Simulation summary

crystal; space group; system; theory; result
Be2Zn2TeS3; Pm; -; GGA-PBEsol; static ε_r 9.0
CuAl0.75In0.25Se2; I-42d; random-alloy phase; r²SCAN; E_form -0.70 eV/atom
As4 Sc1 Y3; Cmmm; -; r²SCAN; "G-modulus 57.6 GPa; E-modulus 141 GPa; Poisson ratio 0.22; ρ_calc 5.36 g/cm3; hydrostatic bulk modulus 83.3 GPa; Ranganathan–Ostoja-Starzewski anisotropy index 0.40"
Ba1 O8 Sr2 V2(0001) slab; R-3m; top layer Sr, then 3 O, from the bulk band edges; r²SCAN; valence band maximum below the vacuum level 5.09 eV